DFT results

r²SCAN run on YMg in Cmmm finished: resistivity times mean free path along worst axis = 60.3 ×10⁻¹⁶ Ω m²
r²SCAN run on TiVGeC in P-6m2, hexagonal finished: resistivity times mean free path along worst axis = 22.8 ×10⁻¹⁶ Ω m²
r²SCAN run on SnVSe2 in P63/mmc, hexagonal finished: resistivity times mean free path along worst axis = 49.6 ×10⁻¹⁶ Ω m²
r²SCAN+rVV10 run on SnSb7 in Pm, monoclinic finished: resistivity times mean free path along worst axis = 39.2 ×10⁻¹⁶ Ω m²
r²SCAN run on Sr3GaGe3 in C2/m finished: resistivity times mean free path along worst axis = 132 ×10⁻¹⁶ Ω m²
r²SCAN run on Ba3LaZn4 in P4/mmm, tetragonal finished: resistivity times mean free path along worst axis = 35.6 ×10⁻¹⁶ Ω m², spin polarisation of current = -8 %
r²SCAN run on Y4CuAl3 in P4/mmm finished: resistivity times mean free path along worst axis = 24.3 ×10⁻¹⁶ Ω m²
r²SCAN run on NiAuS2 in R-3m, rhombohedral finished: resistivity times mean free path along worst axis = 119 ×10⁻¹⁶ Ω m²
r²SCAN run on LaNi5Zn7 in Imm2, orthorhombic finished: resistivity times mean free path along worst axis = 33.9 ×10⁻¹⁶ Ω m²
r²SCAN run on Ta4Nb3Mo in P4/mmm, tetragonal finished: resistivity times mean free path along worst axis = 7.56 ×10⁻¹⁶ Ω m²
r²SCAN run on Zr2IrGe2 in P4/mbm, tetragonal finished: resistivity times mean free path along worst axis = 38.6 ×10⁻¹⁶ Ω m²
r²SCAN run on NdCo2B2 in I4/mmm finished: resistivity times mean free path along worst axis = 16.7 ×10⁻¹⁶ Ω m²
r²SCAN run on Hf2ZnN in Cmcm finished: resistivity times mean free path along worst axis = 32.9 ×10⁻¹⁶ Ω m²
r²SCAN run on Mg3CuAu2 in Cmmm, orthorhombic finished: resistivity times mean free path along worst axis = 10.3 ×10⁻¹⁶ Ω m²
r²SCAN run on La2Rh5InB2 in P4/mbm, tetragonal finished: resistivity times mean free path along worst axis = 22.1 ×10⁻¹⁶ Ω m²
r²SCAN run on Zr4InC3 in P63/mmc, hexagonal finished: resistivity times mean free path along worst axis = 92.6 ×10⁻¹⁶ Ω m²
r²SCAN run on Ni4RhCu4 in I4/mmm finished: resistivity times mean free path along worst axis = 8.35 ×10⁻¹⁶ Ω m², spin polarisation of current = 50 %
r²SCAN run on LaAg3Ga3 in P21/m, monoclinic finished: resistivity times mean free path along worst axis = 33.7 ×10⁻¹⁶ Ω m²
r²SCAN run on YCuGa2Al in I-4m2 finished: resistivity times mean free path along worst axis = 33.2 ×10⁻¹⁶ Ω m²
r²SCAN+rVV10 run on BaInAs in Pnma, orthorhombic finished: resistivity times mean free path along worst axis = 293 ×10⁻¹⁶ Ω m²
r²SCAN run on Hf7N8 in P-1, triclinic finished: resistivity times mean free path along worst axis = 20.4 ×10⁻¹⁶ Ω m²
r²SCAN run on TaW4Cr in P4/mmm, tetragonal finished: resistivity times mean free path along worst axis = 11.1 ×10⁻¹⁶ Ω m²
r²SCAN run on FePd6In in P4/mmm, tetragonal finished: resistivity times mean free path along worst axis = 14.8 ×10⁻¹⁶ Ω m², spin polarisation of current = 51 %
r²SCAN run on Ti4SiAsN2 in P-6m2 finished: resistivity times mean free path along worst axis = 25.8 ×10⁻¹⁶ Ω m²
r²SCAN run on ScMg2Sn3 in Cmmm, orthorhombic finished: resistivity times mean free path along worst axis = 15.7 ×10⁻¹⁶ Ω m²
r²SCAN run on Zr4TaRu5 in P4/mmm, tetragonal finished: resistivity times mean free path along worst axis = 22.8 ×10⁻¹⁶ Ω m²
r²SCAN run on VRhPt in Cmcm finished: resistivity times mean free path along worst axis = 23.6 ×10⁻¹⁶ Ω m²
r²SCAN run on Mg11Rh4In9 in Cmmm, orthorhombic finished: resistivity times mean free path along worst axis = 25.1 ×10⁻¹⁶ Ω m²
r²SCAN run on Y6As2PSe3 in C2/m, monoclinic finished: resistivity times mean free path along worst axis = 27.0 ×10⁻¹⁶ Ω m²
r²SCAN run on VRu4Si3 in P4/mmm finished: resistivity times mean free path along worst axis = 314 ×10⁻¹⁶ Ω m²
r²SCAN run on klockmannite copper monoselenide in P63/mmc, hexagonal finished: resistivity times mean free path along worst axis = 111 ×10⁻¹⁶ Ω m²
r²SCAN run on Sc2PdSi3 in P6/mmm, hexagonal finished: resistivity times mean free path along worst axis = 20.5 ×10⁻¹⁶ Ω m²